formula  symmetry  theory  conventional cell volume [Å³]  number of atoms in the cell
silica (SiO$_2$)  Fddd, orthorhombic  PBEsol  665.1  48